First-principles data

Within DFT-HSE06, CaCdZnO₃ [P2₁/m, No. 11] is found to have a cell volume V (12 atoms) of 146.0 Å³.
Within DFT-r2SCAN, LiScRhBi [F-43m, No. 216] is found to have a cell volume V (16 atoms) of 279.5 Å³.
Na₃TbBi₂S₆ [C2/m, No. 12] was studied in DFT-r2SCAN, where its cell volume V (Z = 2) equals 565.4 Å³.
YTi₂Rh₃ [P4/mmm, No. 123] was studied in DFT-r2SCAN, where its cell volume V (Z = 1) equals 98.90 Å³ and its volume per atom equals 16.48 Å³.
Within DFT-PBEsol, K₂HSCl [P2₁/m, No. 11] is found to have a cell volume V of 257.2 Å³ and a number of atoms in the cell of 10.
Within PBE+U, SrMn4CrO7 [Cmc21] is found to have a cell volume V (Z = 4) of 699.9 Å³.
Ga₄AsBi₃ [P-43m, No. 215] was studied in HISS, where its cell volume V equals 230.9 Å³, its number of formula units Z equals 1 and its volume per atom equals 28.86 Å³.
LaAgIn₆ [Cmmm, No. 65] was studied in DFT-r2SCAN, where its cell volume V (Z = 2) equals 413.8 Å³.